DFT-r2SCAN predicts that Ce2Pa2O7 (space group Fd-3m) has a cell volume V of 1344 Å³ and a number of formula units Z of 8. MACE-MPA-0 (machine-learned potential) predicts that hexagonal BaSnS3 (space group P63/mmc) has a conventional cell volume (Z = 2) of 266.1 Å³. r2SCAN+rVV10 predicts that BaHfSe3 (space group P63/mmc) has a conventional cell volume (10 atoms) of 280.2 Å³. r2SCAN+D3(BJ) gives orthorhombic Cu2HgSnS2Te2 (space group Fmm2) a cell volume of 807.4 Å³ and a number of formula units Z of 4.